Simulation summary

Task: estimate the r²SCAN result for 1H-AlCaSi.
Answer: volume of the unit cell (3 atoms) 66.75 Å³

Task: estimate the PBEsol result for the Pd-Cd compound Pd<sub>3</sub>Cd in Pmm2, no. 25.
Answer: volume of the unit cell (Z = 1) 61.92 Å³ and volume per atom 15.48 Å³

Q: What does r²SCAN give for strontium silver phosphide (SrAg<sub>6</sub>P<sub>2</sub>) in P4/mmm, no. 123?
A: The volume of the unit cell is 168.8 Å³ and the number of atoms in the cell is 9.

Q: What does r²SCAN give for the V-Ag compound VAg<sub>2</sub> in P6/mmm, no. 191 (remark: not the ground state; doubtful)?
A: The volume of the unit cell is 47.82 Å³ and the number of atoms in the cell is 3.

Task: estimate the r²SCAN result for the Mg-Zr-Sn compound Mg<sub>2</sub>ZrSn in P4/mmm, no. 123.
Answer: volume of the unit cell 84.92 Å³ and number of atoms in the cell 4

Q: What does r²SCAN give for Ge<sub>2</sub>Si<sub>2</sub>TiV in F222, no. 22?
A: The volume of the unit cell is 339.5 Å³ and the number of atoms in the cell is 24.

Q: What does r²SCAN give for the Y-Hf-Cu compound YHf<sub>2</sub>Cu<sub>2</sub> in I4/mmm, no. 139?
A: The volume of the unit cell (Z = 2) is 192.7 Å³.

Task: estimate the EAM (force field) result for Ag4Al7 in C2/m.
Answer: volume of the unit cell (22 atoms) 366.6 Å³ and volume per atom 16.66 Å³